Compound & Symmetry & Theory & Drude plasma energy ħΩ_p [eV] & rms electron group velocity at E$_F$ [×10⁵ m/s] & Interconnect figure of merit ρλ [×10⁻¹⁶ Ω m²] & Plasma frequency along the direction where it is lowest [eV] & Largest intraband plasma frequency [eV] & Resistivity–mean free path product along the best axis [×10⁻¹⁶ Ω m²] \\
\hline
tetragonal TaPtZnO$_6$ & P4$_2$nm, tetragonal & r²SCAN & 0.85 & 1.11 & 82.0 & 0.67 & 0.93 & 70.9 \\
tetragonal AlCuAu$_2$ & P4/mmm, tetragonal & r²SCAN & 8.13 & 12.3 & 9.30 & 7.60 & 8.39 & 8.80 \\
trigonal ordered Ba$_{0.5}$Sr$_{0.5}$AgIn & P-3m1, trigonal & r²SCAN & 3.88 & 5.41 & 19.6 & 1.74 & 4.59 & 13.9 \\
orthorhombic AlCu$_5$Pt$_2$ & Pbam, orthorhombic & r²SCAN & 5.53 & 7.80 & 13.5 & 5.23 & 5.99 & 11.3 \\